Compound  Symmetry  Theory  MLIP-relaxed energy of the most stable alternative polymorph from a structure search relative to the MLIP-relaxed crystal [meV atom⁻¹]
orthorhombic LuY2Pt  Pnma, orthorhombic  a learned potential  -7
Y3AlO6  Cmc21  a learned potential  47
cubic La4Si3  I-43d, cubic  a learned potential  45